Computed values

YSc₄O [Cmcm, No. 63]
functional: r²SCAN
magnetic moment: 0.00 μB/formula unit

BiRuO₃ [Pm3̄m, No. 221]
functional: PBEsol+U
remark: another spin order may be lower
magnetic moment: 0.94 μB/formula unit